Computed values

| Crystal | Symmetry | System | Functional | Result |
|---|---|---|---|---|
| Zn₃InAlSe₆ | #146 | p-type conduction | r2SCAN + SOC | S (900 K, doping 1e+18 cm⁻³) 673 μV/K; S (900 K, doping 1e+19 cm⁻³) 476 μV/K; S (900 K, doping 1e+20 cm⁻³) 284 μV/K; S (900 K, doping 1e+21 cm⁻³) 127 μV/K |
| Ti3VN4 | Pm-3m | at 600 K | r2SCAN meta-GGA | third- to second-order force ratio F3/F2 in percent at classical thermal displacements 19; percentage contribution of four-phonon processes to the scattering of heat-carrying phonons 40; Wigner coherence term as a percentage of total κL 2 |